Compound & Space group & Case & Functional & Frequency of the lowest Γ-point optical mode (negative values denote imaginary frequencies) [cm-1] \\
\hline
Ti$_{4}$CO & P2/m, #10 & - & HSE06 & 178.3 \\
Ta$_{6}$C$_{5}$ & C2/m, #12 & +1% isotropic strain within the (001) plane & SevenNet-l3i5 (machine-learned potential) & 87.24 \\
SrCa$_{3}$Ge$_{4}$ & Cm, #8 & +1% [100] uniaxial strain & PBEsol & 84.26 \\
Hf3W2 & R-3m & - & PBEsol & 93.62 \\